{"compound": "trigonal Zr10Ge6C", "space_group": "P-31m", "method": "DFT (r2SCAN)", "electrical resistivity along the a axis at room temperature [μΩ·cm]": 130, "electrical resistivity along the c axis at room temperature [μΩ·cm]": 41}
{"compound": "β-WB", "space_group": "Cmcm", "method": "DFT (r2SCAN)", "electrical resistivity along the a axis at room temperature [μΩ·cm]": 16, "electrical resistivity along the b axis at room temperature [μΩ·cm]": 12, "electrical resistivity along the c axis at room temperature [μΩ·cm]": 11, "experimental value": "resistivity 25 μΩ cm (β, orthorhombic Bf CrB-type)"}
{"compound": "hexagonal SrAg5", "space_group": "P6/mmm", "method": "DFT (r2SCAN)", "electrical resistivity along the a axis at room temperature [μΩ·cm]": 11, "electrical resistivity along the c axis at room temperature [μΩ·cm]": 4.8}
{"compound": "tetragonal ditantalum silicide", "space_group": "I4/mcm", "method": "DFT (r2SCAN)", "electrical resistivity along the a axis at room temperature [μΩ·cm]": 43, "electrical resistivity along the c axis at room temperature [μΩ·cm]": 27, "experimental value": "resistivity 124 μΩ cm (C16), resistivity 124 μΩ cm (293 K)"}